DFT results

- monoclinic AgNaNi₂O₈V₂ (P2₁/m): r2SCAN+rVV10 unit cell volume 316.7 Å³, number of atoms in the cell 28